First-principles data

At the GGA-PBEsol level, CoCu [P-3m1] shows a conventional cell volume of 43.46 Å³ and a number of formula units Z of 2. According to PET-OMat-S (machine-learned potential), La$_{2}$P$_{2}$PdPt [P$\bar{6}$m2] has a conventional cell volume (6 atoms) of 127.4 Å³. At the GGA-PBEsol level, Cs$_{2}$F$_{5}$Ga [P4/mmm] shows a conventional cell volume (8 atoms) of 169.6 Å³. According to r²SCAN, CaAg2S2 [P-3m1] has a conventional cell volume of 103.6 Å³ and a number of formula units Z of 1. At the EAM (force field) level, Fe$_{3}$Pd$_{5}$ [P4/mmm] shows a conventional cell volume of 109.3 Å³ and a number of formula units Z of 1. According to r²SCAN, Mn2ScO5(OH) [Cm] has a conventional cell volume (20 atoms) of 186.8 Å³. According to HISS, NbSiY [P4/nmm] has a conventional cell volume of 123.8 Å³, a number of formula units Z of 2 and a volume per atom of 20.63 Å³. According to GGA-PBEsol, Pd$_{3}$Se$_{5}$Sn [R3] has a conventional cell volume (hexagonal axes) of 531.1 Å³ and a number of atoms in the cell of 27. According to SG4, FrS$_{2}$Sc [P6$_{3}$/mmc] has a conventional cell volume (Z = 2) of 203.6 Å³. At the PET-MAD-S 1.6 (machine-learned potential) level, CNbZr [R3m] shows a conventional cell volume (hexagonal axes) of 141.1 Å³, a number of formula units Z of 3 and a volume per atom of 15.68 Å³. According to GGA-PBEsol, BaO$_{6}$SnSrZr [P4$_{2}$/mmc] has a conventional cell volume of 280.9 Å³ and a number of formula units Z of 2. At the r²SCAN level, Hf$_{2}$Ni$_{3}$Zn [P4mm] shows a conventional cell volume of 87.00 Å³ and a number of formula units Z of 1.